First-principles data

r²SCAN run on Ni₆PtGe in #225, H at an interstitial site finished: change of the cell's net moment with one H atom added = -1.19 μB, net moment lost on adding one H atom = 1.19 μB